Computed values

CoNSr (Pnma, no. 62) was studied in r²SCAN, where its avg. Bader vol. (Sr) equals 19.3 Å3, its avg. Bader vol. (Co) equals 18.9 Å3 and its avg. Bader vol. (N) equals 16.5 Å3. AuBa8IrPt2 (Cmmm, no. 65) was studied in r²SCAN, where its avg. Bader vol. (Ba) equals 41.5 Å3, its avg. Bader vol. (Ir) equals 48.9 Å3, its avg. Bader vol. (Pt) equals 48.5 Å3 and its avg. Bader vol. (Au) equals 52.2 Å3. Within r²SCAN, Ac2CaO6Pt (P2_1/c, no. 14) is found to have an avg. Bader vol. (Ca) of 10.5 Å3, an avg. Bader vol. (Pt) of 12.2 Å3, an avg. Bader vol. (Ac) of 21.3 Å3 and an avg. Bader vol. (O) of 13.1 Å3. Within r²SCAN, AgCs3F8Rb4 (C2/m, no. 12) is found to have an avg. Bader vol. (Cs) of 34.1 Å3, an avg. Bader vol. (Rb) of 26.5 Å3, an avg. Bader vol. (Ag) of 24.4 Å3 and an avg. Bader vol. (F) of 17.6 Å3. Within r²SCAN, Zr5FeSn3 (P63/mcm) is found to have an avg. Bader vol. (Zr) of 16.8 Å3, an avg. Bader vol. (Fe) of 18.8 Å3 and an avg. Bader vol. (Sn) of 29.4 Å3. AtClSn (Pnma, no. 62) was studied in r²SCAN+rVV10, where its avg. Bader vol. (Sn) equals 25.1 Å3, its avg. Bader vol. (At) equals 45.9 Å3 and its avg. Bader vol. (Cl) equals 27.8 Å3. Ni21Zr8 (P-1, no. 2) was studied in r²SCAN, where its avg. Bader vol. (Zr) equals 12.8 Å3 and its avg. Bader vol. (Ni) equals 13.4 Å3. C15H11Cl2NO4 (P-1, no. 2) was studied in r²SCAN+rVV10, where its avg. Bader vol. (C) equals 9.9 Å3, its avg. Bader vol. (H) equals 5.7 Å3, its avg. Bader vol. (O) equals 16.9 Å3, its avg. Bader vol. (N) equals 7.1 Å3 and its avg. Bader vol. (Cl) equals 29.4 Å3.